Compound; Symmetry; Method; Result
TiZn intermetallic; P4/mmm, tetragonal; DFT-r2SCAN; "mean field temperature 354 K; Curie Weiss temperature 271 K; magnon bandwidth 433 meV"
Ca2RuIrO6 (calcium ruthenium iridium oxide); C2/m, monoclinic; DFT-r2SCAN; "mean field temperature 244 K; Curie Weiss temperature -205 K; magnon bandwidth 96 meV; fastest magnon speed 33 km/s"
Ag2NbF8; C2/m; DFT-r2SCAN; "mean field temperature 219 K; Curie Weiss temperature 218 K"
Ba2RhO4 (barium rhodium oxide); I41/acd, tetragonal; DFT-r2SCAN; "mean field temperature 266 K; Curie Weiss temperature 266 K; magnon bandwidth 512 meV"
VCoNiZn intermetallic; P4mm, tetragonal; DFT-r2SCAN; "mean field temperature 186 K; magnon bandwidth 179 meV"
Ba3Cu2HgO6 (barium copper mercury oxide); P4/mmm, tetragonal; DFT-r2SCAN; "mean field temperature 322 K; Curie Weiss temperature -329 K; magnon bandwidth 515 meV; fastest magnon speed 130 km/s; slowest magnon speed 12 km/s"
Li5MnO4 (lithium manganese oxide); P-1, triclinic; r²SCAN+U; "mean field temperature 38 K; Curie Weiss temperature -43 K"
AlCrV2O6; R3; DFT-r2SCAN; "mean field temperature 325 K; Curie Weiss temperature -130 K"
CaNbF6 (calcium niobium fluoride); C2, monoclinic; DFT-r2SCAN; "mean field temperature 1.1 K; Curie Weiss temperature 1.1 K"
Ba2CaRuO6 (barium calcium ruthenium oxide); Fm-3m, cubic; DFT-r2SCAN; "mean field temperature 151 K; Curie Weiss temperature 151 K; magnon bandwidth 71 meV"
Li4MoBr6F; F-43m; r²SCAN+U+rVV10; "mean field temperature 6.0 K; Curie Weiss temperature -18 K; magnon bandwidth 2.1 meV; fastest magnon speed 1.7 km/s"
BaSrMnSe3 (barium strontium manganese selenide); Pnma, orthorhombic; DFT-r2SCAN; "mean field temperature 167 K; Curie Weiss temperature -204 K; magnon bandwidth 19 meV; fastest magnon speed 12 km/s; slowest magnon speed 1.4 km/s"
Cs3NaCd2F9 (cesium sodium cadmium fluoride); P-3m1, trigonal; DFT-r2SCAN; "mean field temperature 209 K; Curie Weiss temperature 207 K; magnon bandwidth 1570 meV"
Hf2FePd intermetallic; P4/mmm, tetragonal; DFT-r2SCAN; "mean field temperature 644 K; Curie Weiss temperature 476 K; magnon bandwidth 295 meV"
Y2CoIrAl intermetallic; Imm2, orthorhombic; DFT-r2SCAN; "mean field temperature 168 K; Curie Weiss temperature 168 K"
CaTiF5; C2/c; r²SCAN+U; "mean field temperature 7.8 K; Curie Weiss temperature 7.8 K; magnon bandwidth 8.1 meV"